First-principles data

We ran HSE06 on Cd4MgSeTe4 (space group I-4m2) and found that its volume of the unit cell is 673.5 Å³ and its number of formula units Z is 2.
When CdSiBr6 (space group R-3) is calculated with PBEsol, the unit cell volume (hexagonal axes) is 631.8 Å³, the number of atoms in the cell is 24 and the volume per atom is 26.32 Å³.
We ran r2SCAN+rVV10 on SnSi7 (space group P-43m) and found that its volume of the unit cell is 172.9 Å³, its number of formula units Z is 1 and its volume per atom is 21.61 Å³.
We ran PBEsol on TiRhCoTl (space group F-43m) and found that its unit cell volume (Z = 4) is 238.5 Å³.
When CsNa2CrS4 (space group I-42m) is calculated with r2SCAN+rVV10, the unit cell volume (Z = 2) is 433.4 Å³.
When CsCl-type RhIn (space group Pm-3m) is calculated with SevenNet-0 (machine-learned potential), the unit cell volume is 34.07 Å³ and the number of formula units Z is 1.
When LiPdGa2 (space group Fm-3m) is calculated with r2SCAN, the volume of the unit cell (16 atoms) is 227.8 Å³.
When CsCl-type RhGa is calculated with r2SCAN+rVV10, the cell volume is 26.82 Å³, the number of formula units Z is 1 and the volume per atom is 13.41 Å³.